compound, theory, remark, result
amorphous SnO2-In2O3 (molar ratio 75:25), r2SCAN with HSE06's shift, a learned potential made the glass, calculated band gap energy by the Tauc method 2.112 eV; refractive index at 633 nm 2.098
amorphous Ge33Te49S18, r2SCAN with HSE06's shift, "a learned potential made the glass; this method failed a lab check: Tauc gap, between like materials", calculated band gap energy by the Tauc method 0.675 eV